Simulation summary

r²SCAN run on tetragonal VSr2Ge2O8 (space group P4bm) (remark: another spin order may be lower) finished: magnetic moment per formula unit = 1.00 μB
r²SCAN run on rhombohedral ReTa15Ag16O48 (space group R-3) finished: magnetic moment per formula unit = 0.00 μB
r²SCAN+rVV10 run on hexagonal KRbSe2 (space group P-62m) finished: magnetic moment per formula unit = 0.00 μB
GGA-PBEsol run on cubic RhHf2Li (space group Fm-3m) finished: magnetic moment per formula unit = 0.00 μB
r²SCAN+U+rVV10 run on Pb2MnSnCl8 (space group P2/m) finished: magnetic moment per formula unit = 0.00 μB
r²SCAN run on tetragonal SnRh2LaSi (space group P4/nmm) finished: magnetic moment per formula unit = 0.00 μB
r²SCAN run on orthorhombic SnCa3H2 (space group Cmcm) finished: magnetic moment per formula unit = 0.00 μB
MS0 run on WCo4 (space group I4/m) (remark: another spin order may be lower) finished: magnetic moment per formula unit = 5.25 μB
GGA-PBE run on monoclinic silver indium sulfide (AgInS2) (space group Cm) finished: magnetic moment per formula unit = 0.00 μB
r²SCAN run on orthorhombic Fe2Mn4Si3Ge3 (space group Imm2) (remark: another spin order may be lower) finished: magnetic moment per formula unit = 11.88 μB
r²SCAN run on monoclinic RuAl2O5 (space group C2/c) finished: magnetic moment per formula unit = 0.00 μB
HSE run on tetragonal Ti2Nd2O5Se2 (space group I4/mmm) (remark: 4f moments left out) finished: magnetic moment per formula unit = 0.00 μB
r²SCAN run on tetragonal Pd12V2AlTi (space group I4/mmm) (remark: another spin order may be lower) finished: magnetic moment per formula unit = 2.49 μB
r²SCAN+rVV10 run on triclinic C3PO2 (space group P1) finished: magnetic moment per formula unit = 0.00 μB
r²SCAN run on orthorhombic Ru2VTi3Si4 (space group Amm2) (remark: another spin order may be lower) finished: magnetic moment per formula unit = 1.13 μB
r²SCAN+rVV10 run on ScZnPO (space group R-3m) finished: magnetic moment per formula unit = 0.00 μB
r²SCAN run on Ca3TiO5 (space group P4/mmm) finished: magnetic moment per formula unit = 0.00 μB
r²SCAN run on AgZn2MnS4 (space group I-42m) finished: magnetic moment per formula unit = 4.0 μB
r²SCAN run on Ca4Al6O12S (space group I-43m) finished: magnetic moment per formula unit = 0.00 μB
r²SCAN run on Li5MoAs3 (space group P-1) finished: magnetic moment per formula unit = 0.00 μB
r²SCAN+rVV10 run on monoclinic Pt3CrSe8 (space group C2/m) (remark: another spin order may be lower) finished: magnetic moment per formula unit = 2.81 μB
r²SCAN run on orthorhombic BeMgTe2 (space group Pna2_1) finished: magnetic moment per formula unit = 0.00 μB
r²SCAN run on cubic OsRu3Si4 (space group Im-3m) finished: magnetic moment per formula unit = 0.00 μB
r²SCAN+U run on tetragonal barium orthogermanate (Ba2GeO4) (space group I4/mmm) finished: magnetic moment per formula unit = 0.00 μB